| compound | space group | system | functional | Seebeck coefficient with 10¹⁹ electrons per cm³ at 300 K by AMSET [μV/K] | peak power factor with electrons at 300 K by AMSET [μW/(cm K²)] | peak power factor with electrons at 300 K by AMSET along the best axis [μW/(cm K²)] | ratio of the best axis's peak power factor with electrons at 300 K by AMSET to the worst axis's at that doping | peak figure of merit with electrons at 300 K for an assumed lattice |
|---|---|---|---|---|---|---|---|---|
| kesterite Cu2ZnGeS4 | I-4 | temperature: 300, bands: hse06, carriers: electrons, doping: 19 | AMSET without the carriers' screening of phonons (r²SCAN's bands fitted to HSE06's, with spin-orbit coupling) | -138 | 6.0 | 6.6 | 1.3 | 0.14 |